Within r2SCAN+rVV10, PtGa2Cl8 (space group C2/m) is found to have an electron effective mass of 6.80 m0.